Calculated properties

Zr2RhZn3 (R-3m) / r²SCAN / distance to the convex hull: 94 meV/atom / cohesive energy per atom: 4.00 eV per atom / DOS at the Fermi level: 0.82 per eV per atom / Sommerfeld parameter γ from the bare DOS at E$_{F}$: 11.58 mJ/(mol K²) / calculated density: 8.14 g/cc
tetragonal Mn1 Mo1 Sc2 (P4mm) / r²SCAN / distance to the convex hull: 162 meV/atom / cohesive energy per atom: 4.12 eV per atom / DOS at the Fermi level: 0.97 per eV per atom / Sommerfeld parameter γ from the bare DOS at E$_{F}$: 9.12 mJ/(mol K²) / calculated density: 5.16 g/cc
orthorhombic Ga4 La1 Ru1 (Pmma) / r²SCAN / distance to the convex hull: 48 meV/atom / cohesive energy per atom: 4.18 eV per atom / DOS at the Fermi level: 0.38 per eV per atom / Sommerfeld parameter γ from the bare DOS at E$_{F}$: 5.34 mJ/(mol K²) / calculated density: 7.56 g/cc
monoclinic Ca3 Mg1 Ni2 (C2/m) / r2SCAN+rVV10 / distance to the convex hull: 42 meV/atom / cohesive energy per atom: 3.10 eV per atom / DOS at the Fermi level: 0.60 per eV per atom / Sommerfeld parameter γ from the bare DOS at E$_{F}$: 8.46 mJ/(mol K²) / calculated density: 2.72 g/cc
orthorhombic Ba2 Pd1 Se5 Zr1 (Cmc2$_{1}$) / r2SCAN+rVV10 / distance to the convex hull: 121 meV/atom / cohesive energy per atom: 4.75 eV per atom / DOS at the Fermi level: 0.36 per eV per atom / Sommerfeld parameter γ from the bare DOS at E$_{F}$: 7.65 mJ/(mol K²) / calculated density: 5.93 g/cc
hexagonal Au1 C2 V4 Zn1 (P-6m2) / r²SCAN / distance to the convex hull: 51 meV/atom / cohesive energy per atom: 5.29 eV per atom / DOS at the Fermi level: 0.45 per eV per atom / Sommerfeld parameter γ from the bare DOS at E$_{F}$: 8.56 mJ/(mol K²) / calculated density: 8.42 g/cc / heat of formation with spin-orbit effects included: -0.445 eV per atom
hexagonal Hg1 Pd1 Sm1 (P-62m) / r²SCAN (remark: 4f levels left out) / distance to the convex hull: 0.0 meV/atom / DOS at the Fermi level: 0.69 per eV per atom / Sommerfeld parameter γ from the bare DOS at E$_{F}$: 4.89 mJ/(mol K²) / calculated density: 11.44 g/cc / heat of formation with spin-orbit effects included: -0.792 eV per atom
monoclinic Ag2 Al1 Cl6 (C2/c) / r2SCAN+rVV10 / distance to the convex hull: 12 meV/atom / cohesive energy per atom: 3.16 eV per atom / DOS at the Fermi level: 0.34 per eV per atom / Sommerfeld parameter γ from the bare DOS at E$_{F}$: 7.11 mJ/(mol K²) / calculated density: 3.53 g/cc